{"compound": "SrYB12", "space_group": "P4/mmm, #123", "method": "DFT (r2SCAN)", "unit-cell volume [Å³]": 141.3, "number of atoms in the cell": 14}
{"compound": "TiTa2NbC2", "space_group": "Pm, #6", "method": "MACE-MPA-0 (machine-learned potential)", "unit-cell volume [Å³]": 82.22, "number of atoms in the cell": 6}
{"compound": "orthorhombic Ba2LaCu3O7", "method": "PET-OMat-S (machine-learned potential)", "unit-cell volume [Å³]": 185.0, "number of formula units Z": 1}
{"compound": "half-Heusler HfPdSn", "method": "r²SCANh", "unit-cell volume (12 atoms) [Å³]": 251.4, "volume per atom [Å³]": 20.95}